* SrNp4O12 (space group C2/m, monoclinic): r2SCAN+U total spin moment per formula unit 0.00 μB
* B2 TiAu (space group Pm-3m): LDA (VWN) (remark: doubtful) net moment 0.25 μB/formula unit